With revTPSS, we obtain for W2IrNi (P4/mmm, No. 123) a cell volume (Z = 1) of 55.10 Å³.
Calculations on Pa2O4Se (R-3m, No. 166) with r2SCAN yield a cell volume V (hexagonal axes) of 299.7 Å³ and a number of atoms in the cell of 21.
With LDA+SOC, we obtain for ZrAuCuIn (F-43m, No. 216) a volume of the unit cell (Z = 4) of 274.5 Å³.
With PBE, we obtain for ErScNi4 (F-43m) a cell volume (24 atoms) of 346.3 Å³.
Calculations on Ta3Nb4Co6 (R-3m) with PBEsol yield a cell volume V (hexagonal axes, 39 atoms) of 539.9 Å³.
Calculations on In2AlP2Sb (Imm2, No. 44) with PET-OMat-S (machine-learned potential) yield a unit cell volume (12 atoms) of 329.7 Å³.
With HSEsol, we obtain for Ba4CuAg7 (Fmm2) a cell volume V (Z = 4) of 1370 Å³ and a volume per atom of 28.55 Å³.
Calculations on DyFeCo3Ga (P2/m, No. 10) with r2SCAN yield a volume of the unit cell (Z = 1) of 87.18 Å³.
With PBEsol, we obtain for NaCuF3 (sodium copper trifluoride) (Pnma, No. 62) (remark: doubtful: it relaxed to a cell whose proportions differ from the given one's by over 8%) a unit cell volume of 229.6 Å³ and a number of atoms in the cell of 20.
Calculations on CrAl4 (Im-3m, No. 229) with SevenNet-0 (machine-learned potential) yield a unit cell volume of 178.6 Å³ and a number of atoms in the cell of 10.
Calculations on CdAl2SnSb4 (I-42m, No. 121) with r2SCAN+rVV10 yield a unit-cell volume (16 atoms) of 505.8 Å³ and a volume per atom of 31.61 Å³.
With HISS, we obtain for CsCl3 (R-3m) a unit cell volume (hexagonal axes) of 394.1 Å³, a number of formula units Z of 3 and a volume per atom of 32.84 Å³.
Calculations on GeTiCSn (Pmm2) with PET-OMat-S (machine-learned potential) yield a volume of the conventional unit cell of 79.15 Å³ and a number of formula units Z of 1.
With PBEsol, we obtain for Pt3Sn2TeS (R3m, No. 160) (remark: doubtful: it relaxed to a cell whose proportions differ from the given one's by over 8%) a conventional cell volume (hexagonal axes, 21 atoms) of 428.5 Å³.
Calculations on CdAl (R-3m) with PBE yield a volume of the unit cell (hexagonal axes, Z = 3) of 119.5 Å³.
With r2SCAN, we obtain for NaLiZnTe2 (P3m1, No. 156) a cell volume V of 131.3 Å³, a number of formula units Z of 1 and a volume per atom of 26.25 Å³.
Calculations on BaNiSTe (Pmm2, No. 25) with PBEsol yield a cell volume (Z = 2) of 198.4 Å³.
With TM, we obtain for Ru2AgNiAl4 (P4mm) a unit-cell volume (8 atoms) of 108.3 Å³.
With r2SCAN, we obtain for In4C4PH12ClF12 (Cm, No. 8) a volume of the unit cell of 750.7 Å³ and a number of atoms in the cell of 68.
With r2SCAN, we obtain for Ti3Ir (Immm) a unit-cell volume of 124.6 Å³, a number of atoms in the cell of 8 and a volume per atom of 15.58 Å³.
With PET-OMat-S (machine-learned potential), we obtain for Al4In3Ga (P4/mmm, No. 123) (remark: doubtful: it relaxed to a cell whose proportions differ from the given one's by over 8%) a volume of the conventional unit cell of 167.5 Å³ and a number of formula units Z of 1.
Calculations on Zr6C5 (C2/m, No. 12) with PBEsol yield a unit cell volume of 306.9 Å³ and a number of atoms in the cell of 22.
With r2SCAN, we obtain for K6Hf12N17 (P2/m) a unit cell volume (Z = 1) of 500.9 Å³.
Calculations on ScMgRh (Pnma, No. 62) with r2SCAN yield a cell volume of 219.2 Å³ and a number of formula units Z of 4.